DFT results

Formula & Symmetry & Functional & Optical absorption edge at 1 μm⁻¹ (direct transitions only) [eV] & Theoretical optical absorption onset relative to Eg [eV] & Optical absorption edge at 10 μm⁻¹ (direct transitions only) [eV] & 589 nm absorption coefficient due to k-conserving transitions [per μm] & Ideal solar cell efficiency for a 0.5 μm thick absorber with direct absorption only [%] \\
\hline
BiLuCl6 & C2 & r2SCAN shifted to the HSE06 gap+SOC & 3.93 & 0.07 & 3.93 & 0.00 & 0.1 \\
GdCN2Cl & P2_1/m & r2SCAN shifted to the HSE06 gap & 4.95 & 0.33 & 5.10 & 0.00 & 0.0 \\
YBiCl6 & C2 & r2SCAN+rVV10 shifted to the HSE06 gap & 5.09 & 0.03 & 5.13 & 0.00 & 0.0 \\
VTiNaF6 & C2/c & r2SCAN+U shifted to the HSE06 gap & 3.39 & 0.61 & 3.44 & 0.00 & 0.7 \\
MgCaF4 & P4/nbm & r2SCAN shifted to the HSE06 gap & 9.35 & 0.02 & 9.97 & 0.00 & 0.0 \\
Na2PdPtO4 & P2/m & r2SCAN shifted to the HSE06 gap & 3.30 & 0.54 & 3.44 & 0.00 & 2.2 \\
CoMgCl4 & P2/m & r2SCAN+U+rVV10 shifted to the HSE06 gap & 4.56 & 0.22 & 5.34 & 0.00 & 0.0 \\
MoCsF4 & P2_1/c & r2SCAN+U shifted to the HSE06 gap & 4.79 & 1.13 & 4.85 & 0.00 & 0.0 \\